Computed values

ScBeB2 (Cmcm), temperature: 300 / self-consistent phonons (a learned potential corrected by r2SCAN, on DFT's structure as the potential relaxed it when warm) / static ω<sub>min</sub> in the supercell (SCPH, r2SCAN-corrected ML potential, T = 300 K) 150 cm^-1 / lowest cell-doubling ω<sub>static</sub> (SCPH, 300 K, r2SCAN-corrected MLP) 150 cm^-1 / static-limit frequency of the softest q = 0 optical phonon at 300 K from SCPH with a machine-learned force field corrected to r²SCAN 251 cm^-1 / SCPH anharmonicity parameter σ at T = 300 K with quantum nuclear motion, using an interatomic potential corrected to the r2SCAN level 0.19 / equilibrium volume at 300 K (SCPH, r2SCAN-corrected MLIP) 9.61 Å³ per atom / SCPH phonon free energy at 300 K using a machine-learned potential corrected to r2SCAN 78.8 meV/atom
RhIr<sub>2</sub>Sn<sub>3</sub> (Amm2), pair: Ir Rh / a learned potential / lowest energy to swap two atoms with a machine-learned force field (MLFF-optimized cells, not reoptimized by DFT) 0.00 eV / machine-learned potential energy difference, lowest competing ordering minus the given structure, in cells relaxed by that potential and not by DFT (smallest cells, or any size if clearly below that structure) -1 meV/atom
hexagonal TmMnO<sub>3</sub> (P6<sub>3</sub>cm) / r2SCAN+U / shear modulus 81.5 GPa / tensile modulus 212 GPa / Poisson's ratio 0.30 / theoretical density 7.53 g/cc / incompressibility K 174 GPa / universal anisotropic index 0.41
LaIn3 (Pm-3m) / r2SCAN meta-GGA / mean La Bader volume 23.8 Å³ / mean In Bader volume 28.2 Å³
Ti<sub>6</sub>O (P-31m), +1.2% uniaxial strain along [0001] / PBEsol+DMFT / highest long-lived on-site d-electron moment in the paramagnetic (PM) phase 0.124 μ_B / max. instantaneous d moment 1.651 μ_B / QP mass enhancement 1.257
Na<sub>2</sub>Rh<sub>3</sub>O<sub>6</sub> (C2/m) / r2SCAN meta-GGA / V<sub>zz</sub> at the Na nucleus -0.48 ×10²¹ V/m² / EFG asymmetry (Na) 0.14 / magnitude of C<sub>Q</sub>(Na) 1.21 MHz / highest pure quadrupole resonance frequency of sodium 0.607 MHz
Cs<sub>3</sub>K<sub>2</sub>IrO<sub>6</sub> (C2/m) / r2SCAN meta-GGA / ΔE<sub>f</sub> -1.30 eV atom⁻¹
Cm<sub>2</sub>TeS<sub>2</sub> (P-3m1) / r2SCAN+rVV10 / energy above the hull (EAH) 0.0 meV/atom / cohesive energy per atom 5.44 eV atom⁻¹ / theoretical density 8.27 g/cc / total moment μ<sub>tot</sub> 0.00 μB per formula unit / SOC-corrected formation energy -2.019 eV atom⁻¹
YScCSe (P-6m2) / DFT (PBEsol) (remark: without LO-TO splitting) / highest optical phonon frequency at Γ 542 cm^-1
MgNiGeO4 (Imma) / HSE06 hybrid DFT / largest unsigned sphere-projected magnetic moment among nickel sites 1.71 μ_B
CoMn<sub>2</sub>SiO<sub>4</sub> (Cm) / r2SCAN+U / ΔE to next VB (same spin) 0.34 eV
Mg2CdSeS2 (Cmc21), Al on Mg's site, in the growth that favours it most / r2SCAN+rVV10 with HSE06 band edges / energy of formation for net charge +1 with the electron chemical potential at the VBM -2.32 eV / energy of formation for net charge 0 with the electron chemical potential at the VBM 1.05 eV / energy of formation for net charge -1 with the electron chemical potential at the VBM 4.66 eV
Cd3HgZn4Te8 (R3m) / HSE06 hybrid DFT / lattice parameter along the a axis 4.487 Å / c 88.34 Å / theoretical density 5.887 g/cc / avg. NN distance r<sub>NN</sub> 2.714 Å
PdCu<sub>2</sub>Au (I4/mmm) / r2SCAN meta-GGA / DOS at the Fermi level (SOC included) 0.25 per eV per atom
Mg<sub>8</sub>Ti<sub>4</sub>C<sub>2</sub>O<sub>9</sub>N (P-3m1) / r2SCAN meta-GGA / theoretical density 4.14 g/cc / formation energy ΔE<sub>cp</sub> relative to the most competing phases 11 meV/atom / cohesive energy per atom 5.81 eV atom⁻¹ / density of states at the Fermi level 0.15 per eV per atom
film of tetragonal TiAl<sub>3</sub>(112) on cubic AlP(110) / r2SCAN+rVV10 (remark: this method failed a lab check: work of separation) / work of separation 1.67 J m⁻²
BaUSi<sub>2</sub>O<sub>8</sub> (Cmcm), hole-type charge carriers / r2SCAN+SOC (remark: The holes are so heavy that they may hop rather than move in bands, which the calculation assumes) / S at carrier concentration 1e+18 cm⁻³ and T = 900 K 801 μV/K / S at carrier concentration 1e+19 cm⁻³ and T = 900 K 603 μV/K / S at carrier concentration 1e+20 cm⁻³ and T = 900 K 404 μV/K / S at carrier concentration 1e+21 cm⁻³ and T = 900 K 201 μV/K
Sr2YCoO6 (I4/mmm) / HSE06 hybrid DFT / largest unsigned sphere-projected magnetic moment among cobalt sites 1.76 μ_B / largest unsigned sphere-projected magnetic moment among oxygen sites 0.10 μ_B
film of monoclinic Ga<sub>2</sub>Se<sub>3</sub>(010) on B2 TlCl(110) / r2SCAN+rVV10 / work of separation 0.58 J m⁻² / minimum atom–atom distance between film and substrate 2.35 Å / interface dipole potential step ΔV 0.85 eV
C24H40N2O4 (P-1) / r2SCAN+SOC / valence-band spin splitting Δ<sub>v</sub> 0.00 meV / VB spin-splitting coefficient α 0.00 eV Å / energy separation of the spin-split conduction bands 0.00 meV / SOC-induced spin-splitting parameter α (conduction band) 0.00 eV Å
ScAlIrO6 (P-31c), 193Ir Mössbauer spectrum / r2SCAN meta-GGA / Ir Mössbauer isomer shift with respect to iridium metal 0.80 mm/s
TaSiC<sub>2</sub> (P3m1) / PET-OMat-S (machine-learned potential) / atomic volume 12.4 Å³ per atom
Cu<sub>2</sub>MnHfS<sub>4</sub> (Cc) / r2SCAN+rVV10 / ΔE<sub>f</sub> -1.03 eV atom⁻¹
Ag2CO3 (P21/m), +2.25% shear strain between [001] and [010] / HSE06 hybrid DFT / frequency of the lowest Γ-point optical mode (negative values denote imaginary frequencies) 18.49 cm^-1
InGa<sub>5</sub>As<sub>4</sub> (R3m), hole-type charge carriers / HSE06+SOC / peak thermoelectric power factor per relaxation time at 300 K 0.073 ×10¹⁰ W/(m K² s) / peak thermoelectric power factor per relaxation time at 600 K 0.21 ×10¹⁰ W/(m K² s) / peak thermoelectric power factor per relaxation time at 900 K 0.28 ×10¹⁰ W/(m K² s)
Pt<sub>2</sub>Si (I4/mmm) / optB86b-vdW / D(E) averaged from about 0.4 eV below to about 0.4 eV above E<sub>F</sub> 0.284 states/eV per atom
Sr<sub>3</sub>Co(CN)<sub>3</sub> (P6<sub>3</sub>/m), V<sub>Co</sub> center, in the growth that favours it most / r2SCAN with HSE06 band edges (remark: further charges may be stable) / defect formation enthalpy with the Fermi energy at midgap 3.13 eV
YMgAl<sub>4</sub> (Immm) / r2SCAN meta-GGA / interband imaginary permittivity ε″ at 3 eV 20 / interband imaginary permittivity ε″ at 5 eV 5.3
YBiO<sub>3</sub> (R3c), H<sub>i</sub> center, in the growth that favours it most / r2SCAN with HSE06 band edges (remark: further charges may be stable) / defect formation enthalpy with the Fermi energy at midgap 0.62 eV
TlPO<sub>2</sub>F<sub>2</sub> (Cmcm) / r2SCAN+rVV10 / m<sub>h</sub>* (∥ a) 0.88 m_0 / m<sub>h</sub>* along b 14 m_0 / hole effective mass along the c axis 14 m_0
C<sub>16</sub>H<sub>6</sub>AuCuF<sub>10</sub>N<sub>2</sub> (P1) / r2SCAN+rVV10 / stiffness coefficient c<sub>44</sub> 15.3 GPa / stiffness coefficient c<sub>55</sub> 3.7 GPa / stiffness coefficient c<sub>66</sub> 4.3 GPa / stiffness coefficient c<sub>14</sub> -0.1 GPa / stiffness coefficient c<sub>15</sub> 2.1 GPa / stiffness coefficient c<sub>16</sub> -0.7 GPa
BL ZnCl<sub>2</sub> / r2SCAN+rVV10 (remark: this method failed a lab check: normal stiffness) / normal interface stiffness (K<sub>nn</sub>) 39.0 GPa/nm